Compound	Space group	Functional	Result
LaMgN3Ni	P-1	r2SCAN	density 4.82 g/cm³; energy above competing phases 55 meV/atom; cohesive energy 4.84 eV/atom
BaVSeS2	Amm2	r2SCAN	density 4.69 g/cm³
LiCuNiMn3O8	P213	r2SCAN+U	density 5.03 g/cm³; energy above competing phases 5 meV/atom
BiCoO3	Pnma	r2SCAN+rVV10	density 9.72 g/cm³; energy above competing phases 80 meV/atom; cohesive energy 4.50 eV/atom
Sc4Sb3	I-43d	r2SCAN+rVV10	density 5.53 g/cm³; energy above competing phases 13 meV/atom; cohesive energy 4.64 eV/atom; states at Fermi level 0.38 per eV per atom
BiC4Li4	R-3m	r2SCAN	density 3.50 g/cm³; energy above competing phases 71 meV/atom; cohesive energy 4.57 eV/atom; states at Fermi level 0.12 per eV per atom
RuIrTe4	P21/c	r2SCAN	density 9.89 g/cm³; cohesive energy 4.07 eV/atom; states at Fermi level 0.65 per eV per atom
Ag2Ni3O6	C2/m	r2SCAN+U	density 6.24 g/cm³; energy above competing phases 49 meV/atom
OSe2Sr3	P-3m1	HSE06	density 4.701 g/cm³; mean distance to the nearest neighbour 2.910 Å; lattice constant a 4.148 Å; lattice constant c 10.36 Å; mean distance from the Se site to its 6 nearest neighbours 3.056 Å
Rh5Sn3	Pbam	r2SCAN	density 11.31 g/cm³; energy above competing phases 4 meV/atom; cohesive energy 5.02 eV/atom; states at Fermi level 0.69 per eV per atom
Tc2Y	Fd-3m	r2SCAN	density 8.58 g/cm³; energy above competing phases 31 meV/atom; cohesive energy 5.69 eV/atom; states at Fermi level 1.13 per eV per atom
Mn6FeZnN2	P4/mmm	r2SCAN	density 6.52 g/cm³; energy above competing phases 8 meV/atom; cohesive energy 3.83 eV/atom; states at Fermi level 0.37 per eV per atom